First-principles data

- Al₄Co₃Mn (#123): GGA-PBEsol unit-cell volume (Z = 1) 92.38 Å³
- HfSi₂Ti (#65): MACE-MPA-0 (machine-learned potential) conventional cell volume 129.2 Å³, number of formula units Z 2
- AsCa₂Cl (#156): PBE+D3 unit cell volume 119.1 Å³, number of atoms in the cell 4
- RbZnF3 (P63/mmc): r²SCAN volume of the unit cell 160.8 Å³, number of atoms in the cell 10
- LaLi (#221): r²SCAN cell volume 60.40 Å³, number of formula units Z 1, volume per atom 30.20 Å³
- alpha-Ga₂O₃: PET-MAD-S 1.6 (machine-learned potential) unit cell volume (hexagonal axes, Z = 6) 289.8 Å³
- AuNiSn₂ (#164): SevenNet-0 (machine-learned potential) unit cell volume (Z = 1) 81.33 Å³
- AuCd₃ (#185): r2SCAN+rVV10 cell volume 489.1 Å³, number of atoms in the cell 24
- BaHf₂O₆Sr (#123): GGA-PBEsol cell volume V 140.4 Å³, number of formula units Z 1
- GeNiPdSiTi (#44): PET-OMat-S (machine-learned potential) volume of the unit cell (10 atoms) 147.9 Å³
- Ti3NbAl8 (Cm): GGA-PBEsol volume of the unit cell (24 atoms) 375.3 Å³, volume per atom 15.64 Å³
- Au₄FP₂Y (#11): r2SCAN+rVV10 unit-cell volume 286.2 Å³, number of atoms in the cell 16